| Formula | Space group | Theory | Result |
|---|---|---|---|
| rocksalt vanadium mononitride | Fm-3m | rSCAN | cell volume (Z = 4) 68.98 Å³ |
| N1 Ru2 | P6<sub>3</sub>/mmc | HSEsol | cell volume 63.29 Å³; number of atoms in the cell 6; volume per atom 10.55 Å³ |
| ScNb3O6 | R-3c | HSE06 | cell volume (hexagonal axes, Z = 6) 705.6 Å³ |
| Li5PO | P4/mmm | MS2 | cell volume 77.66 Å³; number of formula units Z 1 |
| Ni4 Si2 Zr3 | P-62m | PBEsol | cell volume 130.1 Å³; number of atoms in the cell 9 |
| O4 Pb1 Zr1 | I4<sub>1</sub>/a | HSEsol | cell volume (Z = 4) 281.0 Å³; volume per atom 11.71 Å³ |
| rocksaline MgMoN<sub>2</sub> | - | SCAN | cell volume 76.72 Å³; number of formula units Z 2; volume per atom 9.591 Å³ |
| In3 Lu3 S4 Se2 | P1 | PBEsol | cell volume (Z = 1) 294.8 Å³ |